* cubic perovskite RbHgF3 (Pm-3m): DFT (r2SCAN) magnetic moment per formula unit 0.00 μB
* LaIr2In6Ga3 (P6/mmm): DFT (PBEsol) magnetic moment 0.00 μB/formula unit